Simulation summary

Cu2SnP2 [I-42d, #122] by PET-OMAD-S (machine-learned potential) => conventional cell volume (Z = 4) 358.0 Å³
CeAm5N6 [C2/m] by r²SCAN => conventional cell volume (Z = 2) 379.2 Å³, volume per atom 15.80 Å³
LiSeAsS [Cm, #8] by r²SCAN => conventional cell volume 164.6 Å³, number of atoms in the cell 8
InHfSbS5 [P21/m, #11] by r2SCAN+rVV10 => conventional cell volume (Z = 2) 412.5 Å³, volume per atom 25.78 Å³